When Cu2MgSiSe2S2 (Pmn21) (temperature: 600, bands: hse06, carriers: electrons, doping: 19) is calculated with perturbation theory (r²SCAN), the electronic contribution to the dielectric constant as entered in AMSET is 6.5.